First-principles data

Mn4FeIr [P4/mmm] was studied in r2SCAN, where its ρ equals 9.61 g cm⁻³, its signed distance to the hull of all other phases (positive above) equals 77 meV atom⁻¹, its E_coh equals 4.28 eV atom⁻¹ and its N(EF) equals 0.44 per eV per atom. Hydrogen in an interstitial position in Tm6Cu16Al7 [Fm-3m] was studied in r2SCAN (remark: 4f moments left out), where its interstitial hydrogen binding energy equals 1.24 eV, its volume change on inserting one H atom equals -2.6 Å^3 and its net cell magnetic moment change ΔM for one added H atom equals 0.00 Bohr magnetons. TaWNb2 [F-43m] was studied in PBEsol, where its intrinsic resistivity at 300 K equals 9.4 μΩ-cm. hexagonal nickel monotelluride was studied in r2SCAN, where its stiffness matrix element C33 equals 151.8 GPa, its stiffness matrix element C44 equals 27.20 GPa, its VRH Poisson's ratio equals 0.353, its polycrystalline longitudinal elastic wave velocity vl equals 4.240 km s⁻¹, its isotropic aggregate VS equals 2.019 km s⁻¹ and its Debye temperature (elastic) equals 256.7 K.